Calculated properties

Crystal; Space group; System; Theory; Remark; Result; observed
Li2Mg2P3O9N; P213; F on O's site, site 12b at 0.01 0.89 0.21, in equilibrium with the phases into which the crystal would decompose; r2SCAN with HSE06 band edges; -; formation energy for E_F in the middle of the band gap 1.35 eV; -
Ba4TiP4; P42/nmc, tetragonal; -; r2SCAN+rVV10; -; "effective mass of electrons in the (001) plane 0.76 m0; effective electron mass in the c direction 0.60 m0"; -
film of RuO2(100) [P42/mnm] on ZrW2(110) [Fd-3m]; -; -; r2SCAN+rVV10; -; "ideal work of separation (W_sep) 5.81 J/m^2; shortest nearest-neighbor distance across the interface 1.93 Å; interfacial contact potential 2.06 eV"; -
MnPd6In; P4/mmm, tetragonal; -; r²SCAN; -; "slope of ln(magnetic moment) vs. ln(volume) 0.46; bulk modulus under hydrostatic loading 161 GPa"; -
La3AuGa2; P4/mmm, tetragonal; -; r²SCAN; -; "ratio of absorption cross-section to particle volume for a small sphere suspended in water at wavelengths of 400 to 700 nm 20 μm²/μm³; ratio of absorption cross-section to particle volume for a small sphere suspended in water at wavelengths of 700 to 1350 nm 3.9 μm²/μm³"; -
Tm2MgGe2; P4/mbm; -; r²SCAN; -; bulk modulus 83 GPa; -
chalcopyrite ZnGeP2; I-42d; P vacancy; HSE; -; "trap level E_t − E_v (0/+) 0.51 eV; trap depth E_c − E_t (0/+) 1.38 eV; trap level E_t − E_v (-/0) 0.89 eV; trap depth E_c − E_t (-/0) 1.00 eV"; -
Sr3WO6; P21/c, monoclinic; La(Sr), site 2a: 0 0 0; r2SCAN with HSE06 band edges; further charges may be stable; "trap level E_t − E_v (0/+) 3.50 eV; trap depth E_c − E_t (0/+) 1.03 eV"; -
MnPt0.5Rh0.5; Pm-3m; random alloy; r²SCAN; -; "average Mn–Pt nearest-neighbor distance 2.67 Å; average Mn–Rh nearest-neighbor distance 2.65 Å"; -
Cs2CeF6; Cmcm, orthorhombic; -; r2SCAN+rVV10; -; total magnetic moment per atom 0.00 μB per atom; -
Sn3W(PO4)6; R3, rhombohedral; -; r²SCAN; signs depend on the cell's orientation; "e11 coefficient -0.01 C/m²; e14 coefficient -0.08 C/m²; e15 coefficient 0.19 C/m²; e22 coefficient 0.10 C/m²; e31 coefficient 0.05 C/m²; e33 coefficient 0.00 C/m²"; -
Fe2VGa; Fm-3m; -; r²SCAN; -; bulk modulus 159 GPa; -
Rb2PuSnTe4; P2/m, monoclinic; -; r2SCAN+rVV10; -; "E_F-referenced center of mass of the occupied Sn 5s partial DOS -5.99 eV; 5p orbital population per Sn atom (occupied states) 1.9; 5s orbital population per Te atom (occupied states) 1.7; E_F-referenced center of mass of the occupied Te 5s partial DOS -10.47 eV; 5p orbital population per Te atom (occupied states) 4.6; E_F-referenced center of mass of the occupied Te 5p partial DOS -1.92 eV"; -
amorphous (B2O3)0.521(P2O5)0.188(CaO)0.291; -; -; r2SCAN+rVV10; a learned potential made the glass; density ρ 2.43 g/cc; -
Ba5ZrN4F2; Amm2; -; r²SCAN; -; "hydrostatic pressure coefficient of the energy gap 34.4 meV/GPa; calculated band gap volume deformation potential -2.00 eV; calculated derivative of the smallest direct gap with respect to ln V -1.95 eV; bulk modulus under hydrostatic loading 58.2 GPa"; -
ZrCo2Sb2; P-3m1, trigonal; under 6 GPa; PET-OMAD-S (machine-learned potential); -; mean atomic volume 17.1 Å^3/atom; -
Zn3Fe9(PO4)8; P-1; -; r2SCAN+U; -; "E_above_hull 6 meV/atom; density ρ 4.03 g/cc"; -
Hf2Pd contact on 6H-SiC(000-1); -; -; r2SCAN with HSE06 band edges; this method failed its lab check; "n-type barrier height 0.83 eV; p-type barrier height 2.08 eV"; -
Tb5Ga3; I4/mcm, tetragonal; -; r²SCAN; -; "5d orbital population per Tb atom (occupied states) 2.0; E_F-referenced center of mass of the occupied Tb 5d partial DOS -1.57 eV; 4s orbital population per Ga atom (occupied states) 1.1; E_F-referenced center of mass of the occupied Ga 4s partial DOS -6.24 eV; 4p orbital population per Ga atom (occupied states) 2.5; E_F-referenced center of mass of the occupied Ga 4p partial DOS -1.65 eV"; -
BaZn2AlSi; I4mm, tetragonal; -; r²SCAN; -; "3p orbital population per Si atom (occupied states) 3.8; E_F-referenced center of mass of the occupied Si 3p partial DOS -2.47 eV"; -
Li6Zr2O7; C2/c, monoclinic; -; r²SCAN; -; "E_above_hull 0.0 meV/atom; cohesive energy of the solid 5.49 eV/atom; density ρ 3.57 g/cc"; -
BaGa2GeSe6; P1, triclinic; -; an optimally tuned hybrid with spin-orbit coupling; -; calculated band-gap energy 3.30 eV; BaGa2GeSe6 (trigonal, R3): band gap = 2.22 eV
Si2Se; Cmcm, orthorhombic; -; r²SCAN; -; "density ρ 3.18 g/cc; E_hull (compound itself excluded from the hull) 54 meV/atom"; -
Ba2CaSeO6; Fm-3m, cubic; -; HSEsol; -; mean atomic volume 13.3 Å^3/atom; -